Calculated properties

Task: estimate the r2SCAN result for monoclinic Ca₃Au₄Zn₂ [C2/m, no. 12].
Answer: volume per atom 21.9 Å3/atom

Q: What does r2SCAN give for monoclinic FrLa(CO₃)₂ [C2/c, no. 15]?
A: The non-SOC r2SCAN band gap is 4.76 eV.

Q: What does PBEsol give for orthorhombic Ti₃Ni₄Ge₂Si₂ [Immm, no. 71]?
A: The N(E) within ~0.4 eV of E_F is 0.560 states/eV per atom.

Task: estimate the r2SCAN result for the (101) surface of Sr4Zn [I4/m] (7.5 Å film).
Answer: nearest-neighbor distance averaged over all atoms 3.064 Å, film thickness t from the outermost nuclear positions 6.877 Å and separation of the closest pair of atoms 2.548 Å

Task: estimate the r²SCAN+rVV10 result for epitaxial BaO on Si(001), with 4 added O atoms (remark: not checked against measurements).
Answer: high-frequency relative permittivity ε_∞ of the film normal to the interface 3.94

Q: What does r²SCAN+U give for triclinic Mn₂PaNbO₈ [P1, no. 1]?
A: The effective density of states in the valence band at 300 K is 2.4e+20 cm^-3, the splitting between the top valence band and the next same-spin band is 0.21 eV and the splitting between the highest spin-up and highest spin-down valence states is 0.03 eV.

Q: What does r²SCAN shifted to the HSE06 gap give for monoclinic NaGeTaO₅ [C2/c, no. 15]?
A: The direct optical absorption onset E_onset at 1 μm⁻¹ is 5.50 eV, the calculated absorption edge offset above E_g is 0.34 eV, the direct optical absorption onset E_onset at 10 μm⁻¹ is 5.91 eV, the direct absorption coefficient at 589 nm is 0.00 per μm and the ideal PCE at 0.5 μm absorber thickness (direct transitions only) is 0.0 %.

Task: estimate the r²SCAN+U result for GaAlV2O6 [R3].
Answer: effective mass of conduction electrons within the a–b plane 6.9 m0 and effective mass of electrons along the crystallographic c axis 6.4 m0

Task: estimate the MACE-MPA-0 (machine-learned potential) result for rhombohedral SrCaPt₃Zn [R3m, no. 160].
Answer: shear modulus (VRH average) 38.05 GPa, Young's modulus (Voigt–Reuss–Hill average) 100.5 GPa, c11 160.8 GPa, c12 59.18 GPa, c13 60.29 GPa and c33 159.5 GPa

Q: What does r2SCAN give for tetragonal LaHfPd₂ [P4/mmm, no. 123]?
A: The average La Bader charge is 1.19 e, the average Hf Bader charge is 1.71 e and the average Pd Bader charge is -1.45 e.

Task: estimate the r2SCAN result for a neutral vacancy on the N sublattice (VN) in orthorhombic ordered In₀.₅Al₀.₅N [Pmc2₁, no. 26] (site 2b at 0.5 0.37 0.15, N-rich).
Answer: ΔE_f 2.76 eV

Q: What does r²SCAN+U give for Bi2NiRuO8 [Cmmm]?
A: The compression modulus is 160 GPa.

Q: What does r2SCAN give for tetragonal ZrAg₂Au [I-4m2, no. 119]?
A: The plasma frequency ω_p is 4.44 eV, the Fermi velocity v_F (rms) is 4.81 ×10⁵ m/s, the product of electrical resistivity ρ and carrier mean free path λ is 12.9 ×10⁻¹⁶ Ω m², the smallest principal plasma frequency is 3.68 eV, the highest plasma frequency ω_p in any direction is 4.77 eV and the resistivity × MFP along the best axis is 11.3 ×10⁻¹⁶ Ω m².

Q: What does r2SCAN give for BaSrAl4O8 [Imm2]?
A: The principal component of the electric field gradient at the barium site is -11.1 ×10²¹ V/m², the Ba quadrupolar asymmetry parameter η_Q is 0.36, the magnitude of the Ba quadrupole coupling constant is 63.6 MHz, the highest ν_NQR(Ba) is 32.5 MHz, the principal component of the electric field gradient at the strontium site is 4.64 ×10²¹ V/m² and the Sr quadrupolar asymmetry parameter η_Q is 0.88.

Q: What does r2SCAN give for Ca6In5 [Immm]?
A: The hyperbolic window width is 0.00 eV and the absorptive part ε_2 of the interband dielectric function averaged from 800 to 2500 nm is 38.

Q: What does HSE06 give for triclinic C₁₀H₁₀Br₆CuN₂ [P-1, no. 2]?
A: The calculated band-gap energy is 2.18 eV.

Q: What does r2SCAN give for tetragonal Ba₂CaPt₄Sn₃ [P-4m2, no. 115]?
A: The ε″ (interband, 3 eV) is 9.9 and the ε″ (interband, 5 eV) is 5.6.

Q: What does r²SCAN+U give for orthorhombic Mn₂HfWO₈ [Cmmm, no. 65]?
A: The single-crystal elastic constant C11 is 499 GPa, the single-crystal elastic constant C12 is 16.1 GPa, the single-crystal elastic constant C13 is 119 GPa, the single-crystal elastic constant C22 is 192 GPa, the single-crystal elastic constant C23 is 89.5 GPa and the single-crystal elastic constant C33 is 500 GPa.

Q: What does HSE06 give for Ga2S2Te [Cc]?
A: The calculated band-gap energy is 2.68 eV.

Task: estimate the r2SCAN result for cubic Cr₄RuPt [F-43m, no. 216].
Answer: volume per atom 12.3 Å3/atom

Task: estimate the r2SCAN result for orthorhombic LaNiCu [Pmma, no. 51].
Answer: compression modulus 80 GPa

Q: What does B3LYP give for orthorhombic bismuth niobate [Pnna, no. 52]?
A: The formation energy from the elements is -2.29 eV per atom.

Q: What does evGW0@r²SCAN give for tetragonal InGa₂P₂As [I-4m2, no. 119] (at 2 GPa)?
A: The calculated band-gap energy is 1.88 eV.

Task: estimate the r²SCAN+rVV10 result for the 119Sn Mössbauer parameters of tetragonal Sn₄SbTe₃ [I4/mmm, no. 139].
Answer: site-averaged isomer shift δ_IS (CaSnO₃ or SnO₂ reference) 3.17 mm/s